amorphous AlNbO4 on monolayer WS2 by dielectric-dependent PBE0 (remark: a learned potential made the glass; this method failed its lab check) -> calculated insulator gap 5.868 eV
Ho2Ti2O5S2 (I4/mmm) by r2SCAN -> formation energy -3.2 eV per atom
Sr2TaMoO6 (P21/c) by r2SCAN+U shifted to the HSE06 gap -> refractive index at 589 nm (along b) 2.39, refractive index at 589 nm (along a) 2.39, refractive index at 589 nm (perpendicular to the ab plane) 2.43
Co2Ni4Ge3 (Pnma) by r2SCAN -> volume 12 Å³ per atom
LaZnCu4 (F-43m) by r2SCAN+SOC -> volume 16 Å³ per atom
Zn2PdO3 (P-4m2), temperature: 300 by Boltzmann equation in PET-MAD, on a structure that the potential relaxed and DFT didn't -> share of the lattice thermal conductivity that is tunnelling between modes at 300 K by the Boltzmann equation in a learned potential 0.73 %, share of the heat-carrying phonons' scattering that is by four-phonon collisions at 300 K by the Boltzmann equation in a learned potential 10.9 %, free path beyond which half of the heat is carried at 300 K by the Boltzmann equation in a learned potential 77.5 nm, lattice thermal conductivity along a at 300 K by the Boltzmann equation in a learned potential 34.17 W/(m K), lattice thermal conductivity along b at 300 K by the Boltzmann equation in a learned potential 34.17 W/(m K), lattice thermal conductivity along c at 300 K by the Boltzmann equation in a learned potential 20.38 W/(m K)
Ba4SrO5 (I4/m), Li on Sr's site by r2SCAN with HSE06 band edges -> transition level above valence band (+1/-1) 0.59 eV, transition level below conduction band (+1/-1) 2.90 eV
HfW3Se7Te (P3m1) by rVV10 -> bulk modulus 47 GPa
Sr2(SO3)(SO4) (Cm) by r2SCAN shifted to the HSE06 gap -> refractive index at long wavelengths 1.64, electronic permittivity 2.70, refractive index at 589 nm 1.66, birefringence at long wavelengths 0.064, birefringence at 589 nm 0.068, Abbe number 61
ZnBe2Te3 (Cc) by r2SCAN -> calculated least direct gap 2.77 eV
ordered InTe0.5S0.5 (P3m1) by an independent-particle absorption spectrum (r2SCAN, shifted to HSE06's gap) -> calculated height of the onset of absorption above the band gap 0.89 eV, birefringence at 589 nm 0.124, refractive index at 589 nm 3.60
(100)-oriented CaBe2Ge2-type SrPd2Sb2 surface, SrPd2Sb2 termination above SrPd2Sb2 by r2SCAN -> outer atoms move out from slab middle (Sr) -0.17 Å, outer atoms move out from slab middle (Sb) 0.19 Å
TaNiP2 (Pnma) by r2SCAN -> colour CIELAB (L*) 75, colour CIELAB (a*) 1, colour CIELAB (b*) 3, colour CIELAB (C*) 3
Mg3ZnN2O (P4/mmm) by HSE06 -> elastic constant C33 335.2 GPa, elastic constant C44 44.36 GPa, Poisson's ratio (Hill average) 0.272, longitudinal speed of sound in a polycrystal 7.591 km/s, transverse speed of sound in a polycrystal 4.246 km/s, elastic Debye temperature 630.3 K
Pd2AuH2 (I4/mmm), (103) surface by r2SCAN -> adsorption energy of whole H2 in r2SCAN -0.15 eV
zinc blende ZnSe (F-43m), zinc vacancy defect paired with a zinc vacancy defect by HSE06 (remark: v_Zn–v_Zn(0) can rearrange into a lower defect; the host may rearrange around v_Zn–v_Zn(0); v_Zn–v_Zn can rearrange into a lower defect) -> binding energy (positive if they attract) (between neutral defects) 1.40 eV
MgRu2P (Cmcm) by r2SCAN, Reuss's bound at 300 K -> Reuss bulk modulus at 300 K by r2SCAN 145.9 GPa
Sr2HfSe4 (P21/m) by PBEsol -> calculated smallest direct gap 1.868 eV
TiMnGa2 (P4/mmm) by r2SCAN -> quadrupole coupling size (Mn) 33.1 MHz, highest NQR line (Mn) 9.92 MHz, field gradient Vzz (Ga) -6.44 ×10²¹ V/m², field gradient's asymmetry (Ga) 0.00, quadrupole coupling size (Ga) 26.6 MHz, highest NQR line (Ga) 13.3 MHz
high-pressure orthorhombic FeP4, free carriers (electrons) by r2SCAN+SOC (remark: The undoped crystal's own electrons and holes change the coefficient by 10 μV/K or more up to 10¹⁸ per cm³ at 900 K, and the second set's often at heavier doping and lower temperature too. Those values hang on the gap, and on giving electrons and holes the same relaxation time. r2SCAN usually makes a gap too narrow. HSE06 gives these bands a gap of 1.81 eV) -> Seebeck coefficient at 600 K (doping 1e+18 per cm³) -694 μV/K, Seebeck coefficient at 600 K (doping 1e+19 per cm³) -497 μV/K, Seebeck coefficient at 600 K (doping 1e+20 per cm³) -308 μV/K, Seebeck coefficient at 600 K (doping 1e+21 per cm³) -148 μV/K
KNiPu2S4 (Cmcm) by r2SCAN -> sizes of spin moments (with spin-orbit coupling, Ni) 0.80 μB, sizes of spin moments (with spin-orbit coupling, Pu) 4.48 μB, net spin moment (with spin-orbit coupling) 8.72 μB per formula unit
Cs2Ag2HfS4 (C222), for T = 300 K by r2SCAN+rVV10 -> median free path (heat carriers) 8.8 nm, median speed (heat carriers) 1.5 km/s, median lifetime (heat carriers) 6.3 ps
La3NS3 (Pnma), for T = 600 K by r2SCAN -> frequency below which heat is carried in 100 nm grains (50%) 55 cm-1, frequency below which heat is carried in 100 nm grains (90%) 163 cm-1
LaCuGa3 (I4mm) by r2SCAN -> electrons per atom (filled shells, Ga 4s) 1.1, band centre from the Fermi level (filled shells, Ga 4s) -6.39 eV, electrons per atom (filled shells, Ga 4p) 2.1, band centre from the Fermi level (filled shells, Ga 4p) -3.07 eV